Computed values

LaPdSbO6 (space group P312, #149), Pd-on-La antisite defect (PdLa), in equilibrium with the phases into which the crystal would decompose by r2SCAN with HSE06 band edges => defect formation energy of the -1 charge state for E_F at the valence band edge 4.34 eV, defect formation energy of the -2 charge state for E_F at the valence band edge 7.23 eV, defect formation energy of the -3 charge state for E_F at the valence band edge 10.42 eV
Ag2GeSiSe4 (space group Fmm2, #42) by DFT-PBEsol => lowest Γ-point phonon frequency excluding acoustic modes (imaginary reported as negative) 31.44 cm-1
ZrGe/Si(110) Schottky contact by DFT-r2SCAN => specific interfacial energy -0.19 J/m^2
CsK2PuI6 (space group R3, #146) by r2SCAN+rVV10 => total magnetic moment per atom 0.50 Bohr magnetons per atom